{"formula": "cubic ScAuSn (110) deposited on monoclinic Cu2SnS3 (010)", "xc": "r²SCAN+rVV10 with HSE06 band edges", "Ev(ScAuSn) - Ev(Cu2SnS3) [eV]": 0.89, "Ec(ScAuSn) - Ec(Cu2SnS3) [eV]": 0.44}
{"formula": "tetragonal AgLaOS (001) deposited on trigonal La2O3 (0001)", "xc": "r²SCAN+rVV10 with HSE06 band edges", "Ev(AgLaOS) - Ev(La2O3) [eV]": 2.27, "Ec(AgLaOS) - Ec(La2O3) [eV]": -0.613}
{"formula": "cubic BP (110) deposited on cubic CdSe (110)", "xc": "r²SCAN+rVV10 with HSE06 band edges", "Ev(BP) - Ev(CdSe) [eV]": 0.532, "Ec(BP) - Ec(CdSe) [eV]": 1.09}
{"formula": "cubic Rb2PtCl6 (110) deposited on cubic AlP (110)", "xc": "r²SCAN+rVV10 with HSE06 band edges", "Ev(Rb2PtCl6) - Ev(AlP) [eV]": -0.96, "Ec(Rb2PtCl6) - Ec(AlP) [eV]": -0.21}
{"formula": "trigonal Se (10-10) deposited on orthorhombic Si2N2O (010)", "xc": "r²SCAN+rVV10 with HSE06 band edges", "Ev(Se) - Ev(Si2N2O) [eV]": 1.31, "Ec(Se) - Ec(Si2N2O) [eV]": -3.76}
{"formula": "tetragonal MgSiAs2 (001) deposited on monoclinic AlNbO4 (001)", "xc": "r²SCAN+rVV10 with HSE06 band edges", "Ev(MgSiAs2) - Ev(AlNbO4) [eV]": 3.43, "Ec(MgSiAs2) - Ec(AlNbO4) [eV]": 0.07}
{"formula": "orthorhombic Ca3SiO (110) deposited on monoclinic Ag2SiS3 (10-1)", "xc": "r²SCAN+rVV10 with HSE06 band edges", "Ev(Ca3SiO) - Ev(Ag2SiS3) [eV]": 2.90, "Ec(Ca3SiO) - Ec(Ag2SiS3) [eV]": 0.95}
{"formula": "cubic IrP3 (110) deposited on orthorhombic Sb2S3 (100)", "xc": "r²SCAN+rVV10 with HSE06 band edges", "Ev(IrP3) - Ev(Sb2S3) [eV]": 1.27, "Ec(IrP3) - Ec(Sb2S3) [eV]": 0.176}
{"formula": "P21/c Sr2B2O5(101) on Pnma ScAlO3(001)", "xc": "r²SCAN+rVV10 with HSE06 band edges", "Ev(Sr2B2O5) - Ev(ScAlO3) [eV]": -0.602, "Ec(Sr2B2O5) - Ec(ScAlO3) [eV]": -0.970}
{"formula": "tetragonal CuGaSe2 (110) deposited on orthorhombic GdGaO3 (001)", "xc": "r²SCAN+rVV10 with HSE06 band edges", "remark": "4f levels left out", "Ev(CuGaSe2) - Ev(GdGaO3) [eV]": 2.80, "Ec(CuGaSe2) - Ec(GdGaO3) [eV]": -1.66}
{"formula": "cubic GaAs (110) deposited on cubic ZrOS (110)", "xc": "r²SCAN+rVV10 with HSE06 band edges", "Ev(GaAs) - Ev(ZrOS) [eV]": 2.02, "Ec(GaAs) - Ec(ZrOS) [eV]": -0.152}
{"formula": "tetragonal ZnSiAs2 (100) deposited on tetragonal Ga2AsP (001) [zincblende (100)], fit 4", "xc": "r²SCAN+rVV10 with HSE06 band edges", "remark": "not checked against measurements", "Ev(ZnSiAs2) - Ev(Ga2AsP) [eV]": 0.05, "Ec(ZnSiAs2) - Ec(Ga2AsP) [eV]": -0.01}
{"formula": "I4/m Ba2CaWO6(110) on P4mm PbTiO3(210)", "xc": "r²SCAN+rVV10 with HSE06 band edges", "Ev(Ba2CaWO6) - Ev(PbTiO3) [eV]": -1.21, "Ec(Ba2CaWO6) - Ec(PbTiO3) [eV]": 0.18}
{"formula": "tetragonal ZnSb2O6 (101) deposited on rhombohedral Al2O3 (01-12)", "xc": "r²SCAN+rVV10 with HSE06 band edges", "Ev(ZnSb2O6) - Ev(Al2O3) [eV]": 0.20, "Ec(ZnSb2O6) - Ec(Al2O3) [eV]": -5.19}
{"formula": "monoclinic In2Si2O7 (110) deposited on tetragonal CaO2 (001)", "xc": "r²SCAN+rVV10 with HSE06 band edges", "Ev(In2Si2O7) - Ev(CaO2) [eV]": -1.45, "Ec(In2Si2O7) - Ec(CaO2) [eV]": -1.78}
{"formula": "cubic CsPbBr3 (100) deposited on cubic Si (100), fit 2", "xc": "r²SCAN+rVV10 with HSE06 band edges", "Ev(CsPbBr3) - Ev(Si) [eV]": 0.256, "Ec(CsPbBr3) - Ec(Si) [eV]": 0.162}
{"formula": "orthorhombic PdS2 (001) deposited on cubic MnSe (100)", "xc": "r²SCAN+rVV10 with HSE06 band edges", "Ev(PdS2) - Ev(MnSe) [eV]": -0.50, "Ec(PdS2) - Ec(MnSe) [eV]": -1.79}
{"formula": "cubic ZnTe (110) deposited on monoclinic ZrSe3 (001)", "xc": "r²SCAN+rVV10 with HSE06 band edges", "Ev(ZnTe) - Ev(ZrSe3) [eV]": 0.379, "Ec(ZnTe) - Ec(ZrSe3) [eV]": 1.47}
{"formula": "hexagonal MoTe2 (0001) deposited on tetragonal HfO2 (101)", "xc": "r²SCAN+rVV10 with HSE06 band edges", "Ev(MoTe2) - Ev(HfO2) [eV]": 2.56, "Ec(MoTe2) - Ec(HfO2) [eV]": -2.54}
{"formula": "tetragonal InGaSb2 (100) [zincblende (110)] deposited on cubic NaF (100), fit 2", "xc": "r²SCAN+rVV10 with HSE06 band edges", "Ev(InGaSb2) - Ev(NaF) [eV]": 4.91, "Ec(InGaSb2) - Ec(NaF) [eV]": -3.81}
{"formula": "Fm-3m LiCl(100) on I-42d AgAlS2(103)", "xc": "r²SCAN+rVV10 with HSE06 band edges", "Ev(LiCl) - Ev(AgAlS2) [eV]": -1.88, "Ec(LiCl) - Ec(AgAlS2) [eV]": 2.82}
{"formula": "I4/mmm KAgO(101) on P42/mnm SnO2(101)", "xc": "r²SCAN+rVV10 with HSE06 band edges", "Ev(KAgO) - Ev(SnO2) [eV]": 1.82, "Ec(KAgO) - Ec(SnO2) [eV]": 1.92}
{"formula": "rhombohedral SmSI (0001) deposited on tetragonal Si3Ge (110) [diamond structure (100)]", "xc": "r²SCAN+rVV10 with HSE06 band edges", "remark": "4f levels left out", "Ev(SmSI) - Ev(Si3Ge) [eV]": -2.16, "Ec(SmSI) - Ec(Si3Ge) [eV]": 0.19}
{"formula": "cubic Si (100) deposited on orthorhombic Bi2GeO5 (110), fit 2", "xc": "r²SCAN+rVV10 with HSE06 band edges", "Ev(Si) - Ev(Bi2GeO5) [eV]": 2.32, "Ec(Si) - Ec(Bi2GeO5) [eV]": -0.0918}
{"formula": "cubic Mg3P2 (110) deposited on tetragonal Ba2CaWO6 (112)", "xc": "r²SCAN+rVV10 with HSE06 band edges", "Ev(Mg3P2) - Ev(Ba2CaWO6) [eV]": 2.72, "Ec(Mg3P2) - Ec(Ba2CaWO6) [eV]": 0.706}
{"formula": "cubic Xe (111) deposited on cubic InP (111)A, fit 4", "xc": "r²SCAN+rVV10 with HSE06 band edges", "Ev(Xe) - Ev(InP) [eV]": -3.30, "Ec(Xe) - Ec(InP) [eV]": 2.29}
{"formula": "Fm-3m GeTe(100) on P42/mnm TiO2(100)", "xc": "r²SCAN+rVV10 with HSE06 band edges", "Ev(GeTe) - Ev(TiO2) [eV]": 3.14, "Ec(GeTe) - Ec(TiO2) [eV]": 0.05}
{"formula": "orthorhombic CaZrO3 (010) deposited on cubic GaP (110)", "xc": "r²SCAN+rVV10 with HSE06 band edges", "Ev(CaZrO3) - Ev(GaP) [eV]": -3.13, "Ec(CaZrO3) - Ec(GaP) [eV]": 0.286}
{"formula": "cubic Mg2GeO4 (110) deposited on cubic CoCr2O4 (110)", "xc": "r²SCAN+rVV10 with HSE06 band edges", "Ev(Mg2GeO4) - Ev(CoCr2O4) [eV]": -2.28, "Ec(Mg2GeO4) - Ec(CoCr2O4) [eV]": -0.883}
{"formula": "P-4m2 InGaP2(112) [zincblende (110)] on Pnma CaTiO3(010), fit 3", "xc": "r²SCAN+rVV10 with HSE06 band edges", "Ev(InGaP2) - Ev(CaTiO3) [eV]": 3.05, "Ec(InGaP2) - Ec(CaTiO3) [eV]": 0.906}
{"formula": "tetragonal InGaSb2 (112) [zincblende (110)] deposited on tetragonal CdZnTe2 (100) [zincblende (110)], fit 3", "xc": "r²SCAN+rVV10 with HSE06 band edges", "remark": "not checked against measurements", "Ev(InGaSb2) - Ev(CdZnTe2) [eV]": 0.77, "Ec(InGaSb2) - Ec(CdZnTe2) [eV]": -0.65}
{"formula": "cubic AlP (110) deposited on cubic BP (110)", "xc": "r²SCAN+rVV10 with HSE06 band edges", "Ev(AlP) - Ev(BP) [eV]": -1.15, "Ec(AlP) - Ec(BP) [eV]": -0.832}